When YRhCu4 in Cmmm is calculated with r2SCAN meta-GGA, the unit-cell volume (Z = 2) is 177.7 Å³.